Simulation summary

Within HSE06+SOC, hole carriers in CaSr2BaSb2O (I4mm) is found to have a Seebeck coefficient at 300 K and a carrier concentration of 1e+18 cm⁻³ of 429 μV K⁻¹, a Seebeck coefficient at 300 K and a carrier concentration of 1e+19 cm⁻³ of 236 μV K⁻¹, a Seebeck coefficient at 300 K and a carrier concentration of 1e+20 cm⁻³ of 73 μV K⁻¹ and a Seebeck coefficient at 300 K and a carrier concentration of 1e+21 cm⁻³ of 22 μV K⁻¹.

laurionite-type BaOHI was studied in r2SCAN+rVV10, where its computed minimum direct energy gap equals 4.71 eV and its computed E_gap with SO coupling equals 4.43 eV.

Within r2SCAN+rVV10, 1L-MoxW1−xS2 (x = 0.75)/1L-HfS2 is found to have an E_bind of 15.86 meV Å⁻², an interfacial distance of 3.325 Å and an interfacial dipole of -0.027 eV.

Within r2SCAN+rVV10, In3PbCs3Br8 (R-3m) is found to have an electron effective mass in the ab plane of 0.42 m0 and an electron mass parallel to the c-axis of 1.1 m0.